{"formula": "Nb3B4(011) on top of FeSe2(010)", "xc": "r2SCAN+rVV10", "remark": "this method failed a lab check: work of separation", "work of separation [J m⁻²]": 3.10}